## L10 PdAu (P4/mmm)
r2SCAN results
cell volume V: 32.33 Å³
number of atoms in the cell: 2

## tetragonal CrCu2S4 (I-42m)
r²SCAN+rVV10 results
conventional cell volume: 270.8 Å³
number of atoms in the cell: 14

## monoclinic MgAcRbSe3 (P2_1/m)
r²SCAN+rVV10 results
cell volume V: 422.0 Å³
number of formula units Z: 2

## monoclinic GaNa3Se3 (P2_1/c)
r²SCAN+rVV10 results
unit cell volume (28 atoms): 694.4 Å³

## cubic Na2MoO4 (sodium molybdate) (Fd-3m)
optB86b-vdW results
volume of the unit cell: 755.4 Å³
number of atoms in the cell: 56
volume per atom: 13.49 Å³

## ScGa3O6 (R3)
SevenNet-l3i5 (machine-learned potential) results
cell volume (hexagonal axes, Z = 3): 316.1 Å³
volume per atom: 10.54 Å³

## trigonal Cu3LiSSe (P3m1)
r²SCAN+SOC results
volume of the unit cell (Z = 1): 123.3 Å³

## hexagonal LaAlGe (lanthanum aluminum germanide) (P-6m2)
PET-OMat-S (machine-learned potential) results
unit cell volume (3 atoms): 71.02 Å³

## ZnCdGa4O8 (C2/m)
MACE-MPA-0 (machine-learned potential) results
unit cell volume: 316.5 Å³
number of atoms in the cell: 28
volume per atom: 11.30 Å³

## hexagonal Ga3SmK3B12S12I (P6_322)
r²SCANh results
cell volume (Z = 2): 1346 Å³

## Y3Rh2CuIn3 (P-62m)
PET-OMAD-S (machine-learned potential) results
volume of the unit cell (9 atoms): 183.0 Å³
volume per atom: 20.33 Å³

## NaLiMgS2 (P3m1)
r²SCAN+rVV10 results
unit-cell volume: 96.00 Å³
number of formula units Z: 1

## tetragonal Ca2SrBaSb2O (I4mm)
MACE-MPA-0 (machine-learned potential) results
unit cell volume (14 atoms): 413.5 Å³

## tetragonal FeTaGe (P4/nmm)
r2SCAN results
unit-cell volume: 88.20 Å³
number of atoms in the cell: 6

## KLiNb2S6 (R3)
r2SCAN results
unit cell volume (hexagonal axes, 30 atoms): 777.7 Å³

## monoclinic AgGdRaS3 (C2/m)
r²SCAN+rVV10 results
cell volume V: 614.6 Å³
number of formula units Z: 4

## rhombohedral ZnAgMgSr (R3m)
AM05 results
unit-cell volume (hexagonal axes): 304.5 Å³
number of formula units Z: 3

## triclinic ZrHf2Si3O12 (P1)
PBEsol results
unit cell volume (Z = 1): 279.6 Å³
volume per atom: 15.53 Å³

## V5Ge (Cmmm)
r2SCAN results
unit cell volume (12 atoms): 159.8 Å³

## monoclinic MnCeCl6 (P2/c)
r²SCAN+U results
unit cell volume: 431.7 Å³
number of atoms in the cell: 16

## NiRu2Si2 (Pmma)
PBEsol results
unit cell volume: 134.6 Å³
number of atoms in the cell: 10

## orthorhombic Sn2Au7Ca3Ge2 (Imm2)
r2SCAN results
cell volume (Z = 2): 591.4 Å³
volume per atom: 21.12 Å³

## trigonal Ga2InAlO6 (P-3m1)
r2SCAN results
volume of the unit cell: 106.2 Å³
number of formula units Z: 1

## monoclinic NaBiTi2O6 (sodium bismuth titanate) (C2/m)
PBEsol results
unit cell volume (20 atoms): 304.0 Å³